Calculated properties

Within PET-OMAD-S (machine-learned potential), InBPAs [#156] is found to have a lowest optical phonon at the zone centre (negative if imaginary) of 73.38 cm⁻¹, a mean linear thermal expansion coefficient at 300 K of 7.921 10⁻⁶/K, a thermal expansion coefficient across the c axis at 300 K of 13.51 10⁻⁶/K, a thermal expansion coefficient along the c axis at 300 K of -3.249 10⁻⁶/K, a mean Grüneisen parameter at 300 K of 0.987 and a heat capacity at constant pressure at 300 K of 83.80 J/(mol K). IrGa2 [#225] was studied in PET-OMAD-S (machine-learned potential), where its lowest optical phonon at the zone centre (negative if imaginary) equals 161.5 cm⁻¹, its mean linear thermal expansion coefficient at 300 K equals 5.928 10⁻⁶/K, its mean Grüneisen parameter at 300 K equals 1.043, its heat capacity at constant pressure at 300 K equals 72.30 J/(mol K) and its entropy at 298.15 K equals 116.55 J/(mol K). Ba3PCl3 [#221] was studied in r²SCAN, where its lowest optical phonon at the zone centre (negative if imaginary) equals 47.92 cm⁻¹, its mean linear thermal expansion coefficient at 300 K equals 10.09 10⁻⁶/K, its mean Grüneisen parameter at 300 K equals 0.882, its heat capacity at constant pressure at 300 K equals 170.87 J/(mol K) and its entropy at 298.15 K equals 309.05 J/(mol K). Within GGA-PBEsol, Cu2Al3 [#164] is found to have a lowest optical phonon at the zone centre (negative if imaginary) of 124.2 cm⁻¹, a mean linear thermal expansion coefficient at 300 K of 14.72 10⁻⁶/K, a thermal expansion coefficient across the c axis at 300 K of 16.30 10⁻⁶/K, a thermal expansion coefficient along the c axis at 300 K of 11.55 10⁻⁶/K, a mean Grüneisen parameter at 300 K of 1.894 and a heat capacity at constant pressure at 300 K of 116.70 J/(mol K). Ta2WNb [#216] was studied in GGA-PBEsol, where its lowest optical phonon at the zone centre (negative if imaginary) equals 149.1 cm⁻¹, its mean linear thermal expansion coefficient at 300 K equals 6.036 10⁻⁶/K, its mean Grüneisen parameter at 300 K equals 1.736, its heat capacity at constant pressure at 300 K equals 99.24 J/(mol K) and its entropy at 298.15 K equals 144.84 J/(mol K). Within r²SCAN, ScAsSe3 [#11] is found to have a lowest optical phonon at the zone centre (negative if imaginary) of 29.52 cm⁻¹, a mean linear thermal expansion coefficient at 300 K of 17.89 10⁻⁶/K, a mean Grüneisen parameter at 300 K of 1.288, a heat capacity at constant pressure at 300 K of 121.70 J/(mol K) and an entropy at 298.15 K of 192.25 J/(mol K). chalcopyrite CuInSe2 [I-42d] was studied in GGA-PBEsol, where its lowest optical phonon at the zone centre (negative if imaginary) equals 55.03 cm⁻¹, its mean linear thermal expansion coefficient at 300 K equals 6.584 10⁻⁶/K, its mean Grüneisen parameter at 300 K equals 0.759, its heat capacity at constant pressure at 300 K equals 95.96 J/(mol K) and its entropy at 298.15 K equals 158.72 J/(mol K). As measured, it has a linear thermal expansion coefficient of 6.6 10⁻⁶/K (chalcopyrite, 300 K) and a standard entropy of 163 J/(mol K) (298 K, EMF). Ti2TaPb [#123] was studied in GGA-PBEsol, where its lowest optical phonon at the zone centre (negative if imaginary) equals 102.0 cm⁻¹, its mean linear thermal expansion coefficient at 300 K equals 9.287 10⁻⁶/K, its mean Grüneisen parameter at 300 K equals 1.653, its heat capacity at constant pressure at 300 K equals 97.72 J/(mol K) and its entropy at 298.15 K equals 139.40 J/(mol K). Within GGA-PBEsol, Cs3TaO8 [#121] is found to have a lowest optical phonon at the zone centre (negative if imaginary) of 34.00 cm⁻¹, a mean linear thermal expansion coefficient at 300 K of 35.10 10⁻⁶/K, a mean Grüneisen parameter at 300 K of 1.714, a heat capacity at constant pressure at 300 K of 255.0 J/(mol K) and an entropy at 298.15 K of 367.1 J/(mol K). BaSr3S4 [#123] was studied in r²SCAN, where its lowest optical phonon at the zone centre (negative if imaginary) equals 55.33 cm⁻¹, its mean linear thermal expansion coefficient at 300 K equals 12.99 10⁻⁶/K, its thermal expansion coefficient across the c axis at 300 K equals 13.38 10⁻⁶/K, its thermal expansion coefficient along the c axis at 300 K equals 12.21 10⁻⁶/K, its mean Grüneisen parameter at 300 K equals 1.434 and its heat capacity at constant pressure at 300 K equals 193.20 J/(mol K). Within r²SCAN, cubic barium fluoride (BaF2) [#225] (started as C2/m) is found to have a lowest optical phonon at the zone centre (negative if imaginary) of 187.1 cm⁻¹, a mean linear thermal expansion coefficient at 300 K of 16.84 10⁻⁶/K, a mean Grüneisen parameter at 300 K of 1.607, a heat capacity at constant pressure at 300 K of 71.31 J/(mol K) and an entropy at 298.15 K of 94.77 J/(mol K). When it is measured, the Grüneisen parameter is 1.8, the heat capacity is 71.1 J/(mol K) (300.7 K) and the standard entropy is 96.4 J/(mol K) (298 K). Within PET-OMAD-S (machine-learned potential), HfCd [P4/nmm] is found to have a lowest optical phonon at the zone centre (negative if imaginary) of 74.30 cm⁻¹, a mean linear thermal expansion coefficient at 300 K of 16.61 10⁻⁶/K, a mean Grüneisen parameter at 300 K of 2.103, a heat capacity at constant pressure at 300 K of 50.34 J/(mol K) and an entropy at 298.15 K of 87.56 J/(mol K). CaBa3 [#225] was studied in r²SCAN, where its lowest optical phonon at the zone centre (negative if imaginary) equals 62.94 cm⁻¹, its mean linear thermal expansion coefficient at 300 K equals 20.92 10⁻⁶/K, its mean Grüneisen parameter at 300 K equals 0.821, its heat capacity at constant pressure at 300 K equals 104.88 J/(mol K) and its entropy at 298.15 K equals 237.44 J/(mol K). Within r²SCAN, B19 VPt is found to have a lowest optical phonon at the zone centre (negative if imaginary) of 83.36 cm⁻¹, a mean linear thermal expansion coefficient at 300 K of 8.655 10⁻⁶/K, a mean Grüneisen parameter at 300 K of 2.372, a heat capacity at constant pressure at 300 K of 49.14 J/(mol K) and an entropy at 298.15 K of 65.76 J/(mol K). Within GGA-PBEsol, Ca2Rh [#225] is found to have a lowest optical phonon at the zone centre (negative if imaginary) of 134.2 cm⁻¹, a mean linear thermal expansion coefficient at 300 K of 15.41 10⁻⁶/K, a mean Grüneisen parameter at 300 K of 1.317, a heat capacity at constant pressure at 300 K of 75.00 J/(mol K) and an entropy at 298.15 K of 121.17 J/(mol K). Ca5SSe4 [Immm] was studied in PET-OMAD-S (machine-learned potential), where its lowest optical phonon at the zone centre (negative if imaginary) equals 76.18 cm⁻¹, its mean linear thermal expansion coefficient at 300 K equals 15.52 10⁻⁶/K, its mean Grüneisen parameter at 300 K equals 1.491, its heat capacity at constant pressure at 300 K equals 241.8 J/(mol K) and its entropy at 298.15 K equals 342.4 J/(mol K).